| Compound | Symmetry | Case | Method | Mean κ_L at 300 K (BTE, PBEsol) [W m⁻¹ K⁻¹] | Smallest principal value of the PBEsol BTE lattice thermal conductivity tensor at 300 K [W m⁻¹ K⁻¹] | Ratio of highest to lowest directional lattice thermal conductivity at 300 K from the Boltzmann transport equation with PBEsol | Phonon ⟨Γ/ω⟩ at 300 K (PBEsol, BTE) [%] | κ_C/(κ_P + κ_C) at T = 300 K (PBEsol phonon BTE) [%] | κ_l,avg (300 K, grain size 20 nm, BTE/PBEsol) [W m⁻¹ K⁻¹] | experiment |
|---|---|---|---|---|---|---|---|---|---|---|
| wurtzite CdSe | P63mc | temperature: 300, grain: 20 | Boltzmann equation in PBEsol | 6.30 | 5.97 | 1.17 | 2.84 | 0.97 | 1.63 | thermal conductivity = 9 W/(m K) (wurtzite, 300 K) |